MnTeS (space group P2/m) | r²SCAN+rVV10 | total spin moment 3.16 μB per formula unit
Zr2CuH2 (space group I4/mmm, No. 139) | rev-vdW-DF2 | net moment m per formula unit 0.00 Bohr magnetons